Calculations on Sc$_{6}$Si$_{5}$ (Ibam, No. 72) with r2SCAN yield a N(E$_{F}$) of 0.51 per eV per atom.
With r2SCAN, we obtain for Mn$_{3}$Pt$_{4}$Au (Pmmm, No. 47) a N(E$_{F}$) of 0.23 per eV per atom.
Calculations on YMnAl (Pnma, No. 62) with r2SCAN yield a N(E$_{F}$) of 0.33 per eV per atom.
Calculations on TlCoPaSe$_{3}$ (Cmcm, No. 63) with r2SCAN+rVV10 yield a N(E$_{F}$) of 0.20 per eV per atom.
Calculations on LaTaNbGe$_{2}$ (I$\bar{4}$m2, No. 119) with r2SCAN yield a N(E$_{F}$) of 0.33 per eV per atom.
With r2SCAN, we obtain for MnCuGa (P$\bar{6}$2m, No. 189) a N(E$_{F}$) of 0.37 per eV per atom.
Calculations on Sr$_{2}$Mg$_{3}$Al (R$\bar{3}$m, No. 166) with r2SCAN yield a N(E$_{F}$) of 0.67 per eV per atom.
Calculations on Th$_{6}$Mg$_{23}$ (Fm$\bar{3}$m, No. 225) with r2SCAN yield a N(E$_{F}$) of 0.73 per eV per atom.
With r2SCAN, we obtain for La7Os4C9 (C2/m) a N(E$_{F}$) of 0.32 per eV per atom.
Calculations on LiNdSn2 (Cmcm) with r2SCAN yield a N(E$_{F}$) of 0.26 per eV per atom.
With r2SCAN, we obtain for ZrPtAl2 (Cmcm) a N(E$_{F}$) of 0.32 per eV per atom.
Calculations on TlNiRu$_{2}$O$_{8}$ (C2/m, No. 12) with r2SCAN+U yield a N(E$_{F}$) of 0.29 per eV per atom.
Calculations on Zr$_{2}$Cu$_{2}$In (P4$_{2}$/mnm, No. 136) with r2SCAN yield a N(E$_{F}$) of 0.41 per eV per atom.
With r2SCAN, we obtain for Y$_{5}$InAl$_{2}$ (I4/mcm, No. 140) a N(E$_{F}$) of 0.58 per eV per atom.
With r2SCAN, we obtain for Ta$_{4}$Co$_{4}$Si$_{7}$ (I4/mmm, No. 139) a N(E$_{F}$) of 0.43 per eV per atom.
Calculations on FeNi$_{2}$PdPt (P2$_{1}$/m, No. 11) with r2SCAN yield a N(E$_{F}$) of 0.86 per eV per atom.